DFT results

* copper barium tin sulfide in C2, monoclinic: r²SCAN energy above hull 29 meV/atom, cohesive energy 4.05 eV/atom, density 4.39 g/cm³, formation energy with spin-orbit coupling -0.937 eV/atom; vs measured: BaCu2SnS4 (trigonal, P31): density 4.574 g/cm³ (single crystal, calculated from X-ray cell)
* TlGdMo2O8 in P-3m1: r²SCAN Curie Weiss temperature -1.3 K
* Sc2CoZn in P4/mmm, tetragonal: r²SCAN field gradient Vzz (Sc) 0.04 ×10²¹ V/m², field gradient's asymmetry (Sc) 0.00, quadrupole coupling size (Sc) 0.222 MHz, highest NQR line (Sc) 0.048 MHz, field gradient Vzz (Co) 0.63 ×10²¹ V/m², field gradient's asymmetry (Co) 0.00
* DyPSeS3 in P-1: r2SCAN+rVV10 hole mass (at 16° from [1−1−1]) 0.75 m_e, hole mass (at 18° from [110]) 2.0 m_e, hole mass (at 19° from [101]) 3.5 m_e